DFT results

compound	space group	method	Bader partial charge averaged over Ba sites [e]	Bader partial charge averaged over In sites [e]	Bader partial charge averaged over Ga sites [e]
ordered BaIn₀.₅Ga₀.₅	P4/mmm	r²SCAN	1.13	-1.09	-1.17